Compound, Space group, Case, Functional, Result, observed
LaNiCuAs2, #119, -, DFT-r2SCAN, ρλ along the worst axis 16.1 ×10⁻¹⁶ Ω m², -
Mg2Si, Fm-3m, on the r2SCAN structure, HSE06 with spin-orbit coupling, theoretical band gap 0.55 eV, band gap = 0.77 eV (cubic)